DFT results

Within PBEsol+DMFT, gadolinium titanium oxide (Gd3TiO) (P-4m2, No. 115) is found to have an electronic specific-heat coefficient γ of 12.775 mJ/(mol K²).
Within r2SCAN, cobalt platinum sulfide (Co2PtS4) (Fd-3m, No. 227) is found to have a Cv (T = 50 K) of 25.9 J/(mol K), a Cv (T = 100 K) of 72.1 J/(mol K), a Cv (T = 200 K) of 130.9 J/(mol K), a Cv (T = 298 K) of 152.6 J/(mol K), a Cv (T = 600 K) of 168.7 J/(mol K) and a Cv (T = 1000 K) of 172.2 J/(mol K).
Nb2CSb (P63/mmc, No. 194) (lattice parameters set to Hf2CSb values) was studied in PBEsol+DMFT, where its electronic specific-heat coefficient γ equals 9.716 mJ/(mol K²).
Within r2SCAN, SrCaZnSn (F-43m) is found to have an E_above_hull of 119 meV atom⁻¹, an atomisation energy per atom of 2.68 eV atom⁻¹, a D(E_F) of 0.06 per eV per atom, a bare linear specific-heat coefficient γ_b of 0.60 mJ/(mol K²), a density ρ of 4.45 g/cm3 and a formation energy with SOC of -0.531 eV atom⁻¹.
CoPt3Sb8 (R-3) was studied in r2SCAN, where its E_above_hull equals 38 meV atom⁻¹, its atomisation energy per atom equals 3.90 eV atom⁻¹, its D(E_F) equals 0.30 per eV per atom, its bare linear specific-heat coefficient γ_b equals 8.4 mJ/(mol K²), its density ρ equals 10.08 g/cm3 and its formation energy with SOC equals -0.380 eV atom⁻¹.
Mg2Ni4AsP3 (Amm2) (+1.8% shear strain between [100] and [001]) was studied in PBEsol+DMFT, where its electronic specific-heat coefficient γ equals 11.26 mJ/(mol K²).
Within PET-OMat, harmonic, at constant volume, on a structure that the potential relaxed and DFT didn't, BaCr2Te4 (Pnma) is found to have a constant-volume heat capacity C_V at 298 K (MLIP, harmonic approximation) of 169.4 J/(mol K).
Within r2SCAN, intermetallic ZrMnGa (Imma, No. 74) is found to have an E_above_hull of 38 meV atom⁻¹, an atomisation energy per atom of 4.36 eV atom⁻¹, a D(E_F) of 0.66 per eV per atom, a bare linear specific-heat coefficient γ_b of 4.68 mJ/(mol K²) and a density ρ of 7.01 g/cm3.
4H-BaCrO3 was studied in r2SCAN+U, where its E_above_hull equals 64 meV atom⁻¹, its D(E_F) equals 0.60 per eV per atom, its bare linear specific-heat coefficient γ_b equals 7.10 mJ/(mol K²) and its density ρ equals 6.13 g/cm3.
intermetallic Co2CuAl2 (Fmmm, No. 69) was studied in PBEsol+DMFT, where its electronic specific-heat coefficient γ equals 26.255 mJ/(mol K²).
Within r2SCAN, wurtzite-derived beta-CuGaO2 is found to have a Cv (T = 50 K) of 24.0 J/(mol K), a Cv (T = 100 K) of 43.2 J/(mol K), a Cv (T = 200 K) of 66.8 J/(mol K), a Cv (T = 298 K) of 79.6 J/(mol K), a Cv (T = 600 K) of 93.6 J/(mol K) and a Cv (T = 1000 K) of 97.2 J/(mol K).
intermetallic Ti6ZnBi2 (P-62m, No. 189) (lattice parameters set to Zr6ZnBi2 values) was studied in PBEsol+DMFT, where its electronic specific-heat coefficient γ equals 28.719 mJ/(mol K²).
Within r2SCAN, rock-salt CaTe (Fm-3m) is found to have a directionally averaged linear coefficient of thermal expansion (CTE) at 300 K of 14.93 10⁻⁶/K, an overall Grueneisen parameter (T = 300 K) of 1.463, a constant-pressure heat capacity (Cp) at 300 K of 49.20 J/(mol K) and an entropy at 298.15 K of 80.54 J/(mol K). Measurements on CaTe (Fm-3m) find a standard entropy of 80.8 J/(mol K) (298 K).
lutetium copper oxide (LuCu6O8) (Fm-3m, No. 225) was studied in PBEsol+DMFT, where its electronic specific-heat coefficient γ equals 128.78 mJ/(mol K²).
barium iridium copper oxide (Ba2IrCuO6) (I4/m, No. 87) was studied in PBEsol+DMFT, where its electronic specific-heat coefficient γ equals 30.04 mJ/(mol K²).
Within PBEsol+DMFT, Ru3OsP2O10 (C2/m) (remark: doubtful: the k-mesh, or the interpolation on it, may be too coarse) is found to have an electronic specific-heat coefficient γ of 19.87 mJ/(mol K²).
α-MnSe (Fm-3m) was studied in r2SCAN, quasi-harmonic to first order, at constant pressure, with the electrons' part, if any, where its r2SCAN-calculated heat capacity Cp at 300 K equals 49.6 J/(mol K). In experiments on it, the heat capacity is 51 J/(mol K) (298 K).
intermetallic ScMgAu2Zn2 (P-3m1, No. 164) was studied in r2SCAN, where its E_above_hull equals 5 meV atom⁻¹, its atomisation energy per atom equals 3.14 eV atom⁻¹, its D(E_F) equals 0.46 per eV per atom, its bare linear specific-heat coefficient γ_b equals 6.48 mJ/(mol K²), its density ρ equals 9.39 g/cm3 and its formation energy with SOC equals -0.572 eV atom⁻¹.
strontium platinum iridium oxide (SrPtIrO6) (P312, No. 149) was studied in r2SCAN, where its entropy of lattice vibrations at 50 K equals 18.0 J/(mol K), its entropy of lattice vibrations at 100 K equals 53.1 J/(mol K), its entropy of lattice vibrations at 200 K equals 122.4 J/(mol K), its entropy of lattice vibrations at 298 K equals 182.7 J/(mol K), its entropy of lattice vibrations at 600 K equals 316.8 J/(mol K) and its entropy of lattice vibrations at 1000 K equals 425.7 J/(mol K).
Within r2SCAN, strontium bismuth aluminum oxide (SrBi2Al2O7) (R32, No. 155) is found to have a Cv (T = 50 K) of 61 J/(mol K), a Cv (T = 100 K) of 114 J/(mol K), a Cv (T = 200 K) of 182 J/(mol K), a Cv (T = 298 K) of 224 J/(mol K), a Cv (T = 600 K) of 275 J/(mol K) and a Cv (T = 1000 K) of 289 J/(mol K).
Within PBEsol+DMFT, intermetallic Ta5Rh (P4/mmm, No. 123) is found to have an electronic specific-heat coefficient γ of 12.450 mJ/(mol K²).
Within r2SCAN, AgZn with Al on 5 of 10 Zn sites is found to have a relative volume change upon formation from the pure elements of -3.03 %, a formation enthalpy of -0.0155 eV/atom and an energy above the convex hull of competing phases of 0.011 eV/atom.
Within r2SCAN, harmonic, Ca5Si2N6 (C2/m, No. 12) is found to have an upper bound over lower bound of the lowest forbidden phonon frequency range (DFT-r2SCAN, 1 if there is none) of 1.02, a phonon zero-point energy computed with the r2SCAN functional of 72.4 meV atom⁻¹ and a lattice vibrational entropy (r2SCAN, T = 298 K) of 235 J/(mol K).
AcNiSb (P63/mmc) was studied in r2SCAN+rVV10, where its E_above_hull equals 88 meV atom⁻¹, its atomisation energy per atom equals 4.76 eV atom⁻¹, its D(E_F) equals 0.33 per eV per atom, its bare linear specific-heat coefficient γ_b equals 2.34 mJ/(mol K²), its density ρ equals 8.89 g/cm3 and its formation energy with SOC equals -0.911 eV atom⁻¹.
Within PBEsol, intermetallic Al4CuIr (I422, No. 97) is found to have a directionally averaged linear coefficient of thermal expansion (CTE) at 300 K of 10.88 10⁻⁶/K, an overall Grueneisen parameter (T = 300 K) of 1.760, a constant-pressure heat capacity (Cp) at 300 K of 140.82 J/(mol K) and an entropy at 298.15 K of 173.70 J/(mol K).
Within r2SCAN, intermetallic Y3MgCu3 (Cmcm, No. 63) is found to have an E_above_hull of 45 meV atom⁻¹, an atomisation energy per atom of 3.87 eV atom⁻¹, a D(E_F) of 0.79 per eV per atom, a bare linear specific-heat coefficient γ_b of 13.02 mJ/(mol K²) and a density ρ of 5.31 g/cm3.
CuCd2GaSe4 (I-42m) was studied in r2SCAN, harmonic, where its upper bound over lower bound of the lowest forbidden phonon frequency range (DFT-r2SCAN, 1 if there is none) equals 1.07, its phonon zero-point energy computed with the r2SCAN functional equals 25.4 meV atom⁻¹ and its lattice vibrational entropy (r2SCAN, T = 298 K) equals 319.2 J/(mol K).
SnNbF6 (P42/nmc) was studied in PET-MAD, harmonic, on a structure that the potential relaxed and DFT didn't, where its first phononic band gap edge ratio from a machine-learned interatomic potential (upper/lower, 1 when there is no gap) equals 1.06, its vibrational zero-point energy calculated with a machine learning force field equals 49.4 meV atom⁻¹ and its harmonic lattice entropy at 298 K from ML force field phonons equals 203.2 J/(mol K).
Within r2SCAN, tantalum cobalt phosphide (Ta2CoP) (Amm2, No. 38) is found to have an E_above_hull of 92 meV atom⁻¹, an atomisation energy per atom of 6.61 eV atom⁻¹, a D(E_F) of 0.80 per eV per atom, a bare linear specific-heat coefficient γ_b of 7.52 mJ/(mol K²), a density ρ of 13.2 g/cm3 and a formation energy with SOC of -0.604 eV atom⁻¹.
Within r2SCAN, intermetallic PdAuZnAl (P4mm, No. 99) is found to have an E_above_hull of 52 meV atom⁻¹, an atomisation energy per atom of 3.67 eV atom⁻¹, a D(E_F) of 0.26 per eV per atom, a bare linear specific-heat coefficient γ_b of 2.48 mJ/(mol K²), a density ρ of 11.02 g/cm3 and a formation energy with SOC of -0.534 eV atom⁻¹.
yttrium zinc sulfide (Y2ZnS4) (Pnma, No. 62) was studied in r2SCAN, where its Cv (T = 50 K) equals 42.0 J/(mol K), its Cv (T = 100 K) equals 96.6 J/(mol K), its Cv (T = 200 K) equals 145.6 J/(mol K), its Cv (T = 298 K) equals 160.3 J/(mol K), its Cv (T = 600 K) equals 170.8 J/(mol K) and its Cv (T = 1000 K) equals 172.9 J/(mol K).
intermetallic Zr2Ni3Pt3 (Pmmm, No. 47) was studied in r2SCAN, where its E_above_hull equals 25 meV atom⁻¹, its atomisation energy per atom equals 6.08 eV atom⁻¹, its D(E_F) equals 0.24 per eV per atom, its bare linear specific-heat coefficient γ_b equals 4.56 mJ/(mol K²), its density ρ equals 13.35 g/cm3 and its formation energy with SOC equals -0.776 eV atom⁻¹.